Calculated properties

Within HSE, Cu3Ag3Sn4Si6P12 (R3m) is found to have a cell volume (hexagonal axes) of 1614 Å³, a number of formula units Z of 3 and a volume per atom of 19.21 Å³.
Within r²SCAN, the Y-Cu-In compound Y2CuIn3 (Cm) is found to have a cell volume of 281.6 Å³ and a number of atoms in the cell of 12.
the copper manganese oxide Cu3MnO3 (P4_2/mnm) was studied in PBE+U, where its cell volume equals 336.8 Å³ and its number of formula units Z equals 4.
cobalt pyrovanadate (Fdd2) was studied in r2SCAN+U, where its cell volume (88 atoms) equals 1138 Å³.
Within r²SCAN, RbNaSi2H6 (Cm) is found to have a cell volume of 330.0 Å³ and a number of formula units Z of 2.
Pb3(CO3)2F2 (C2) was studied in r2SCAN+rVV10, where its cell volume (26 atoms) equals 349.4 Å³.
scandium(III) selenide (Fddd) was studied in r2SCAN+rVV10, where its cell volume equals 1906 Å³ and its number of atoms in the cell equals 80.
Cs2Te3 (Immm) was studied in GGA-PBEsol, where its cell volume equals 418.2 Å³ and its number of atoms in the cell equals 10.
NiCu2 (Immm) was studied in r²SCAN, where its cell volume equals 66.18 Å³ and its number of atoms in the cell equals 6.
the dysprosium tin oxide DySnO (P4/nmm) was studied in PBEsol+U (remark: not the ground state), where its cell volume (Z = 2) equals 118.6 Å³.
Within r2SCAN+rVV10, WTeO6 (R-3) is found to have a cell volume (hexagonal axes) of 284.6 Å³ and a number of atoms in the cell of 24.
the Zr-Cr-Zn compound Zr4CrZn3 (P4/mmm) was studied in MACE-MPA-0 (machine-learned potential), where its cell volume equals 146.0 Å³ and its number of formula units Z equals 1.
the Be-Pd-Zn compound Be4PdZn (F-43m) was studied in GGA-PBE, where its cell volume equals 236.8 Å³ and its number of atoms in the cell equals 24.
Within r2SCAN+rVV10, the barium strontium aluminum phosphide BaSr2Al2P4 (C2/m) is found to have a cell volume (Z = 2) of 489.4 Å³.
β-germanium nitride was studied in MACE-MPA-0+D3(BJ) (machine-learned potential), where its cell volume equals 174.5 Å³ and its number of formula units Z equals 2.
Within optB88-vdW, the bismuth gallium nitride BiGaN2 (R-3m) is found to have a cell volume (hexagonal axes) of 160.1 Å³, a number of formula units Z of 3 and a volume per atom of 13.34 Å³.
MnCr2CGe (I4/mcm) was studied in GGA-PBE, where its cell volume equals 228.4 Å³ and its number of atoms in the cell equals 20.
Within r²SCAN, MgAl2GeN4 (I-42m) is found to have a cell volume of 176.4 Å³, a number of atoms in the cell of 16 and a volume per atom of 11.03 Å³.
Within r2SCAN+U, SmAg7Mn7InF48 (P1) is found to have a cell volume of 845.4 Å³ and a number of formula units Z of 1.
the zirconium titanium molybdenum sulfide ZrTiMo2S8 (P-6m2) was studied in GFN1-xTB (tight binding) (remark: doubtful: it relaxed to a cell whose proportions differ from the given one's by over 8%), where its cell volume (12 atoms) equals 220.6 Å³.
Within GFN1-xTB (tight binding), Al4P2AsSb (P-42m) is found to have a cell volume (8 atoms) of 177.7 Å³ and a volume per atom of 22.22 Å³.
the lanthanum gadolinium vanadium oxide LaGdV2O6 (P4/mmm) was studied in MACE-MPA-0 (machine-learned potential) (remark: not the ground state), where its cell volume (10 atoms) equals 122.0 Å³.
Within LDA, HfTe2 (P-3m1) is found to have a cell volume (3 atoms) of 82.82 Å³.
Within GGA-PBE, Zr3GeO8 (I-42m) is found to have a cell volume (Z = 2) of 269.8 Å³ and a volume per atom of 11.24 Å³.
Within r2SCAN+D3(BJ)-ATM, C2N2O6S2 (C2/c) is found to have a cell volume (48 atoms) of 620.4 Å³ and a volume per atom of 12.92 Å³.
the rubidium iron selenide RbFeSe2 (C2/c) was studied in r²SCAN, where its cell volume equals 484.6 Å³ and its number of atoms in the cell equals 16.
the scandium bismuth telluride ScBi2Te4 (R-3m) was studied in rVV10, where its cell volume (hexagonal axes, 21 atoms) equals 704.4 Å³.
the lithium beryllium phosphide LiBeP (P-6m2) was studied in GGA-PBEsol, where its cell volume equals 43.16 Å³, its number of atoms in the cell equals 3 and its volume per atom equals 14.39 Å³.
the Mg-Ir-In compound Mg4IrIn (C2/c) was studied in r²SCAN, where its cell volume (Z = 4) equals 511.7 Å³.
Within PBEsol+D3(BJ), the strontium nitride SrN6 (Fddd) is found to have a cell volume of 793.6 Å³ and a number of atoms in the cell of 56.
the francium gadolinium tungsten oxide FrGdW2O8 (C2/c) was studied in r2SCAN+U, where its cell volume (Z = 4) equals 680.6 Å³.
Pd2O(SO4) (C2/m) was studied in r2SCAN+rVV10, where its cell volume equals 1586 Å³, its number of atoms in the cell equals 128 and its volume per atom equals 12.39 Å³.